Q: What does strained cells' levels (r2SCAN, without spin-orbit coupling) give for SnGeO4 (Cmmm, No. 65)?
A: The electrons' deformation potential is 11.8 eV.